Computed values

AlGePd6 in P4/mmm
functional: r2SCAN
states at the Fermi level: 0.69 per eV per atom

C5GeSi4Sn2 in Pmm2, under an applied pressure of 10 GPa
functional: HSE06
volume: 13 Å³/atom

glaserite-type HoK3O8V2, hole carriers
functional: r2SCAN + spin-orbit coupling
highest power factor over relaxation time (300 K): 24 ×10¹⁰ W/(m K² s)
highest power factor over relaxation time (600 K): 30 ×10¹⁰ W/(m K² s)
highest power factor over relaxation time (900 K): 30 ×10¹⁰ W/(m K² s)

Sc(IO3)3 (scandium iodate) in R-3
functional: r2SCAN+rVV10
electrons per atom (filled shells, Sc 3d): 1.1
band centre from the valence band top (filled shells, Sc 3d): -2.82 eV
electrons per atom (filled shells, I 5p): 2.2
band centre from the valence band top (filled shells, I 5p): -4.82 eV
electrons per atom (filled shells, O 2p): 4.9
band centre from the valence band top (filled shells, O 2p): -2.04 eV